Ag₂MnAlS₄ in #82
functional: r²SCAN
energy above hull: 47 meV/atom
cohesive energy: 3.77 eV/atom
states at Fermi level: 0.44 per eV per atom
unenhanced Sommerfeld coefficient: 8.40 mJ/(mol K²)
density: 4.11 g/cm³

Sc₃ZrCo₄ in #123
functional: r²SCAN
energy above hull: 0.0 meV/atom
cohesive energy: 4.91 eV/atom
states at Fermi level: 0.37 per eV per atom
unenhanced Sommerfeld coefficient: 7.04 mJ/(mol K²)
density: 6.09 g/cm³

La₄In₅S₁₃ in #55
functional: r²SCAN
energy above hull: 23 meV/atom
cohesive energy: 4.55 eV/atom
states at Fermi level: 0.12 per eV per atom
unenhanced Sommerfeld coefficient: 6.4 mJ/(mol K²)
density: 4.91 g/cm³
observed: density = 4.99 g/cm³ (Nd4In5S13 type, X-ray density, X-ray diffraction)

CaCu₄Al₂ in #139
functional: r²SCAN
energy above hull: 30 meV/atom
cohesive energy: 3.80 eV/atom
states at Fermi level: 0.30 per eV per atom
unenhanced Sommerfeld coefficient: 4.90 mJ/(mol K²)
density: 5.55 g/cm³

Ba2CaAg3Sb4 in P-4m2
functional: r2SCAN+rVV10
energy above hull: 47 meV/atom
cohesive energy: 3.49 eV/atom
states at Fermi level: 0.12 per eV per atom
unenhanced Sommerfeld coefficient: 2.8 mJ/(mol K²)
density: 6.51 g/cm³
formation energy with spin-orbit coupling: -0.755 eV/atom

Zr₃C₂O in #12
functional: r²SCAN
energy above hull: 0.0 meV/atom
cohesive energy: 7.55 eV/atom
states at Fermi level: 0.26 per eV per atom
unenhanced Sommerfeld coefficient: 3.72 mJ/(mol K²)
density: 6.79 g/cm³

FeRhF in P2/m
functional: r²SCAN
energy above hull: 408 meV/atom
cohesive energy: 4.52 eV/atom
states at Fermi level: 0.51 per eV per atom
unenhanced Sommerfeld coefficient: 3.57 mJ/(mol K²)
density: 7.99 g/cm³

ordered TiCoNiGa₀.₅Al₀.₅ in #115
functional: r²SCAN
energy above hull: 0.0 meV/atom
cohesive energy: 4.90 eV/atom
states at Fermi level: 0.21 per eV per atom
unenhanced Sommerfeld coefficient: 1.96 mJ/(mol K²)
density: 7.09 g/cm³

Y₆Cu₂In in #71
functional: r²SCAN
energy above hull: 11 meV/atom
cohesive energy: 4.15 eV/atom
states at Fermi level: 0.75 per eV per atom
unenhanced Sommerfeld coefficient: 16.02 mJ/(mol K²)
density: 5.35 g/cm³

La₁₂Co₆Ge in #204
functional: r²SCAN
energy above hull: 93 meV/atom
cohesive energy: 4.26 eV/atom
states at Fermi level: 0.64 per eV per atom
unenhanced Sommerfeld coefficient: 28.9 mJ/(mol K²)
density: 6.71 g/cm³

YRuGa in #62
functional: r²SCAN
energy above hull: 0.0 meV/atom
cohesive energy: 5.03 eV/atom
states at Fermi level: 0.71 per eV per atom
unenhanced Sommerfeld coefficient: 4.98 mJ/(mol K²)
density: 7.58 g/cm³

V₂WMoC₃ in #8
functional: r²SCAN
energy above hull: 95 meV/atom
cohesive energy: 6.86 eV/atom
states at Fermi level: 0.50 per eV per atom
unenhanced Sommerfeld coefficient: 8.26 mJ/(mol K²)
density: 9.39 g/cm³
formation energy with spin-orbit coupling: -0.315 eV/atom

Ni₆In₂N in #123
functional: r²SCAN
energy above hull: 38 meV/atom
cohesive energy: 4.26 eV/atom
states at Fermi level: 0.70 per eV per atom
unenhanced Sommerfeld coefficient: 14.85 mJ/(mol K²)
density: 9.20 g/cm³

Ca₆Ag₂P in #14
functional: r²SCAN
energy above hull: 69 meV/atom
cohesive energy: 2.86 eV/atom
states at Fermi level: 0.47 per eV per atom
unenhanced Sommerfeld coefficient: 9.99 mJ/(mol K²)
density: 2.78 g/cm³

BaCu2Si in Pmmn
functional: r²SCAN
energy above hull: 6 meV/atom
cohesive energy: 3.91 eV/atom
states at Fermi level: 0.28 per eV per atom
unenhanced Sommerfeld coefficient: 2.64 mJ/(mol K²)
density: 5.75 g/cm³

Ta₆RhAu in #200
functional: r²SCAN
energy above hull: 27 meV/atom
cohesive energy: 7.29 eV/atom
states at Fermi level: 0.79 per eV per atom
unenhanced Sommerfeld coefficient: 14.88 mJ/(mol K²)
density: 16.62 g/cm³
formation energy with spin-orbit coupling: -0.232 eV/atom

Y₃Fe₄Ge₄ in #12
functional: r²SCAN
energy above hull: 52 meV/atom
cohesive energy: 4.75 eV/atom
states at Fermi level: 0.46 per eV per atom
unenhanced Sommerfeld coefficient: 12.0 mJ/(mol K²)
density: 6.64 g/cm³

Ti3Rh4Zn in R-3m
functional: r²SCAN
energy above hull: 27 meV/atom
cohesive energy: 5.47 eV/atom
states at Fermi level: 1.15 per eV per atom
unenhanced Sommerfeld coefficient: 21.76 mJ/(mol K²)
density: 8.97 g/cm³

Ba₂Bi in #62
functional: r2SCAN+rVV10
energy above hull: 26 meV/atom
cohesive energy: 3.33 eV/atom
states at Fermi level: 0.07 per eV per atom
unenhanced Sommerfeld coefficient: 0.51 mJ/(mol K²)
density: 6.18 g/cm³
formation energy with spin-orbit coupling: -0.986 eV/atom

MgMnB₄ in #191
functional: r²SCAN
energy above hull: 46 meV/atom
cohesive energy: 5.20 eV/atom
states at Fermi level: 0.27 per eV per atom
unenhanced Sommerfeld coefficient: 3.84 mJ/(mol K²)
density: 3.86 g/cm³

Sr₂Mg₁₂Ag₇ in #174
functional: r²SCAN
energy above hull: 36 meV/atom
cohesive energy: 2.27 eV/atom
states at Fermi level: 0.44 per eV per atom
unenhanced Sommerfeld coefficient: 21.6 mJ/(mol K²)
density: 4.28 g/cm³

Mg₂Cu₄Au₃ in #12
functional: r²SCAN
energy above hull: 78 meV/atom
cohesive energy: 3.47 eV/atom
states at Fermi level: 0.26 per eV per atom
unenhanced Sommerfeld coefficient: 5.58 mJ/(mol K²)
density: 11.18 g/cm³
formation energy with spin-orbit coupling: -0.230 eV/atom

Y3Ni2Zn4 in C2/m
functional: r²SCAN
energy above hull: 45 meV/atom
cohesive energy: 3.46 eV/atom
states at Fermi level: 0.75 per eV per atom
unenhanced Sommerfeld coefficient: 15.84 mJ/(mol K²)
density: 6.32 g/cm³

Mg₂CuGa in #11
functional: r²SCAN
energy above hull: 45 meV/atom
cohesive energy: 2.69 eV/atom
states at Fermi level: 0.30 per eV per atom
unenhanced Sommerfeld coefficient: 2.80 mJ/(mol K²)
density: 4.38 g/cm³

Gd₃Os in #62
functional: r²SCAN
energy above hull: 0.0 meV/atom
states at Fermi level: 0.68 per eV per atom
unenhanced Sommerfeld coefficient: 6.36 mJ/(mol K²)
density: 10.06 g/cm³
formation energy with spin-orbit coupling: -0.165 eV/atom

Ni6IrZn5 in Immm
functional: r²SCAN
energy above hull: 40 meV/atom
cohesive energy: 3.71 eV/atom
states at Fermi level: 0.63 per eV per atom
unenhanced Sommerfeld coefficient: 17.9 mJ/(mol K²)
density: 10.25 g/cm³
formation energy with spin-orbit coupling: -0.180 eV/atom

La₂AuGe in #225
functional: r²SCAN
energy above hull: 110 meV/atom
cohesive energy: 4.63 eV/atom
states at Fermi level: 0.53 per eV per atom
unenhanced Sommerfeld coefficient: 5.00 mJ/(mol K²)
density: 8.46 g/cm³
formation energy with spin-orbit coupling: -0.833 eV/atom

AlB2-type yttrium diboride (YB2) in #191
functional: r²SCAN
energy above hull: 0.0 meV/atom
cohesive energy: 6.13 eV/atom
states at Fermi level: 0.28 per eV per atom
unenhanced Sommerfeld coefficient: 2.01 mJ/(mol K²)
density: 5.04 g/cm³
observed: density = 5.07 g/cm³ (AlB2 type, X-ray density)

CrCo3Ni2 in C2/m
functional: r²SCAN
energy above hull: 111 meV/atom
cohesive energy: 4.40 eV/atom
states at Fermi level: 0.72 per eV per atom
unenhanced Sommerfeld coefficient: 10.20 mJ/(mol K²)
density: 8.70 g/cm³

ordered Sr₀.₂₅Ca₀.₇₅Pd in #123
functional: r²SCAN
energy above hull: 41 meV/atom
cohesive energy: 3.67 eV/atom
states at Fermi level: 0.35 per eV per atom
unenhanced Sommerfeld coefficient: 1.68 mJ/(mol K²)
density: 5.84 g/cm³

Y₈CoIn₃ in #186
functional: r²SCAN
energy above hull: 0.0 meV/atom
cohesive energy: 4.17 eV/atom
states at Fermi level: 0.11 per eV per atom
unenhanced Sommerfeld coefficient: 3.1 mJ/(mol K²)
density: 5.60 g/cm³

La₃FeSi₃ in #12
functional: r²SCAN
energy above hull: 54 meV/atom
cohesive energy: 4.99 eV/atom
states at Fermi level: 0.49 per eV per atom
unenhanced Sommerfeld coefficient: 7.98 mJ/(mol K²)
density: 5.56 g/cm³